First-principles data

Crystal & Symmetry & Case & Theory & Volume [Å³ per atom] \\
\hline
Ca4O3 & No. 59 & - & r2SCAN & 17.2 \\
Ir4Rh4Fe & No. 139 & - & r2SCAN & 13.8 \\
Sc3CoPd4SbTe3 & R3m & - & r2SCAN & 21.6 \\
Ca5Al2 & R-3m & - & r2SCAN & 32.2 \\
Pt3PdLa3 & No. 44 & - & r2SCAN & 24.4 \\
RhVAs & No. 62 & - & PET-OMat-S (machine-learned potential) & 14.6 \\
AgLaSb2O5 & No. 2 & - & r²SCAN+rVV10 & 15.9 \\
In2Zn5S8 & No. 119 & under uniaxial strain of +0.8% in the [110] direction & r2SCAN & 21.6 \\